Computed values

r2SCAN+rVV10 run on Sr6N2Te3 (space group R-3c) finished: mean atoms-in-molecules (AIM) basin volume for Sr = 20.0 Å³, mean atoms-in-molecules (AIM) basin volume for N = 21.7 Å³, mean atoms-in-molecules (AIM) basin volume for Te = 51.9 Å³
r2SCAN meta-GGA run on LaRhPtAl5 (space group Imm2) finished: mean atoms-in-molecules (AIM) basin volume for La = 22.8 Å³, mean atoms-in-molecules (AIM) basin volume for Rh = 35.1 Å³, mean atoms-in-molecules (AIM) basin volume for Pt = 37.0 Å³, mean atoms-in-molecules (AIM) basin volume for Al = 10.6 Å³
r2SCAN meta-GGA run on Y3Mg2TiS8 (space group R-3m) finished: mean atoms-in-molecules (AIM) basin volume for Y = 14.1 Å³, mean atoms-in-molecules (AIM) basin volume for Mg = 6.8 Å³, mean atoms-in-molecules (AIM) basin volume for Ti = 10.4 Å³, mean atoms-in-molecules (AIM) basin volume for S = 32.8 Å³
r2SCAN meta-GGA run on Mg2Cu2Ga (space group Immm) finished: mean atoms-in-molecules (AIM) basin volume for Mg = 6.6 Å³, mean atoms-in-molecules (AIM) basin volume for Cu = 22.4 Å³, mean atoms-in-molecules (AIM) basin volume for Ga = 22.5 Å³